1. Zn8BaS9 (space group P-4m2, no. 115): DFT (r2SCAN) formation energy -1.12 eV per atom
2. Pd2Pt2SeS3 (space group P-4m2): r2SCAN+rVV10 formation energy -0.44 eV per atom
3. Cd2SrSi2 (space group P-3m1, no. 164): DFT-PBE formation energy -0.01 eV per atom
4. PdSiBr7 (space group P-1, no. 2): r2SCAN+rVV10 formation energy -0.62 eV per atom
5. Mn2TeO6 (space group R3): r2SCAN+U formation energy -1.62 eV per atom
6. Co6TiTa (space group P-6m2, no. 187): PET-OMat-S (machine-learned potential) formation energy -0.25 eV per atom
7. ordered Pd3Cd0.5Zn0.5 (space group P4/mmm, no. 123): DFT (r2SCAN) formation energy -0.32 eV per atom
8. FeCrO4 (space group Cmmm): r2SCAN+U formation energy -1.65 eV per atom
9. Al3Tl2K2F13 (space group P2/m, no. 10): r2SCAN+rVV10 formation energy -3.38 eV per atom
10. NH4ICl2 (space group P-421m, no. 113): r2SCAN+D4 formation energy -0.56 eV per atom
11. GaBP2 (space group R3m, no. 160): PET-OMat-S (machine-learned potential) formation energy -0.15 eV per atom
12. YPrO3 (space group Pnma, no. 62): DFT (r2SCAN) formation energy -3.69 eV per atom
13. SnMgNa2S4 (space group I-4, no. 82): DFT (r2SCAN) formation energy -1.16 eV per atom
14. Sn4Rh (space group P3121, no. 152): DFT (r2SCAN) formation energy -0.22 eV per atom
15. Al5Pt4Si3 (space group P-43m, no. 215): DFT (r2SCAN) formation energy -0.84 eV per atom
16. NbNaBr3Cl5 (space group P1, no. 1): optB86b-vdW formation energy -1.20 eV per atom
17. Be5Cu4Mg3 (space group P1, no. 1): DFT (r2SCAN) formation energy -0.07 eV per atom
18. LuOI (space group Amm2, no. 38): r2SCAN+rVV10 formation energy -2.91 eV per atom
19. YLiS2 (space group P3m1, no. 156): DFT (r2SCAN) formation energy -2.10 eV per atom
20. ReO(PO4) (space group P4/n), no spin: DFT (r2SCAN) formation energy -1.91 eV per atom
21. Cs5Fe2O6 (space group C2/m): r2SCAN+rVV10 formation energy -1.61 eV per atom
22. In4SrAs4 (space group P-3m1, no. 164): DFT-PBE formation energy -0.43 eV per atom
23. alpha-MnAs: DFT-PBE formation energy -0.21 eV per atom; vs measured: formation enthalpy = -57.3 kJ/mol (kaneite, single crystal, 298.15 K)
24. Pt2DySb (space group Pnma, no. 62): DFT-PBE formation energy -0.89 eV per atom